Crystal, Symmetry, Method, Result
ZrCuIn, P6_3mc, WC, cell volume 111.5 Å³; number of atoms in the cell 6
SiHfO4, Cmmm, AM05, unit cell volume 122.5 Å³; number of formula units Z 2
InB3Sb2As2, Amm2, HSE06 hybrid DFT, cell volume 308.1 Å³; number of formula units Z 2; volume per atom 19.26 Å³
SrPtSbAs, P-1, PET-OMAD-S (machine-learned potential), volume of the unit cell 383.0 Å³; number of atoms in the cell 16
Hf3ZrS5Se3, Pm, PBE+D3(BJ), volume of the unit cell 272.5 Å³; number of formula units Z 1
α-MoB2, P6/mmm, SevenNet-0 (machine-learned potential), unit cell volume (Z = 1) 26.68 Å³
cesium hexafluoroantimonate, R-3, r2SCAN meta-GGA, "conventional cell volume (hexagonal axes, 24 atoms) 434.2 Å³; volume per atom 18.09 Å³"
RhTaMoO7, P21/c, r2SCAN+rVV10, cell volume (Z = 4) 452.4 Å³; volume per atom 11.31 Å³
Cu3Ir4Pb2, P-3m1, MACE-MPA-0 (machine-learned potential), unit cell volume (9 atoms) 141.7 Å³
AlBAs2, R3m, DFT-LDA, cell volume V (hexagonal axes) 212.1 Å³; number of atoms in the cell 12; volume per atom 17.68 Å³
alpha-dibismuth trimolybdenum dodecaoxide, -, r2SCAN meta-GGA, conventional cell volume 960.2 Å³; number of formula units Z 4; volume per atom 14.12 Å³
cesium lead chloride, Cmcm, r2SCAN meta-GGA, volume of the unit cell (20 atoms) 683.9 Å³
lutetium niobate, Cmc2_1, r2SCAN meta-GGA, volume of the conventional unit cell 312.1 Å³; number of formula units Z 4
Ga2AlP3, P3m1, rev-vdW-DF2, cell volume V (6 atoms) 125.1 Å³
ilmenite-type potassium metaantimonate, -, r2SCANh, "unit cell volume (hexagonal axes, 30 atoms) 457.5 Å³"
Li2AuAgSn2, P-6m2, PET-OMAD-S (machine-learned potential), conventional cell volume (Z = 1) 113.9 Å³